Formula; Space group; Case; Theory; Median free path (heat carriers) [nm]; Median speed (heat carriers) [km/s]; Median lifetime (heat carriers) [ps]
cerium fluorosulfide; P4/nmm, No. 129; evaluated at temperature T = 600 K; r2SCAN meta-GGA; 8.9; 2.6; 3.2
Sr2LaTaN4; Pmn2_1, No. 31; evaluated at temperature T = 300 K; r2SCAN meta-GGA; 45; 2.4; 18
Sc6SeO12; R-3, No. 148; evaluated at temperature T = 300 K; r2SCAN meta-GGA; 34; 4.6; 6.7
Mo3S4; R-3, No. 148; evaluated at temperature T = 600 K; r2SCAN meta-GGA; 22; 2.6; 7.4